Q: What does r2SCAN+rVV10 give for monoclinic CoVSe$_4$ (Cm)?
A: The Drude plasma frequency is 1.33 eV, the square root of the mean-square Fermi velocity is 3.12 ×10⁵ m/s, the interconnect figure of merit ρλ is 90.8 ×10⁻¹⁶ Ω m², the minimum unscreened plasma frequency is 0.99 eV, the plasma frequency along the direction where it is highest is 1.78 eV and the electrical resistivity times electron mean free path (ρ·λ) for transport along the best axis is 51.7 ×10⁻¹⁶ Ω m².